First-principles data

r²SCAN+rVV10 gives monoclinic NpO2I (P21/m, no. 11) an E above hull of 193 meV atom⁻¹, a cohesive energy E_c of 5.60 eV atom⁻¹, a D_calc of 7.31 g/cm3 and a heat of formation with spin-orbit effects included of -2.625 eV atom⁻¹.
DFT (r2SCAN) predicts that FePdCu (C2/m) has an elastic stiffness C11 of 250 GPa, an elastic stiffness C12 of 149 GPa, an elastic stiffness C13 of 112 GPa, an elastic stiffness C22 of 219 GPa, an elastic stiffness C23 of 157 GPa and an elastic stiffness C33 of 246 GPa.
DFT-LDA predicts that orthorhombic TaHfCo4Si4 (Cmmm, no. 65) has a formation enthalpy of -0.73 eV atom⁻¹.
DFT (r2SCAN) gives trigonal TlTaP2O8 (P-3m1, no. 164) an E above hull of 8 meV atom⁻¹, a cohesive energy E_c of 5.76 eV atom⁻¹, a D_calc of 4.94 g/cm3 and a heat of formation with spin-orbit effects included of -2.448 eV atom⁻¹.
r²SCAN with HSE06 band edges predicts that the Ge(110)–ZrW2 interface (remark: this method failed its lab check) has a Schottky barrier Φ_n of 0.39 eV and a Schottky barrier Φ_p of 0.26 eV.
r²SCAN+rVV10 predicts that triclinic C10H12BrNO4 (P-1, no. 2) has a CBM effective mass of 12.00 m₀.
hybrid DFT (HSE06) gives germanium replacing aluminum (site 5 of 6) in monoclinic Al3N2P (Cm, no. 8) (1 in 36) (remark: doubtful: the cell isn't fully relaxed) a substitution energy E_sub of 3.06 eV.
r²SCAN+rVV10 gives tetragonal ordered Hf0.8Zr0.2C (I4/m, no. 87) a magnetization M of 0.00 μB per atom.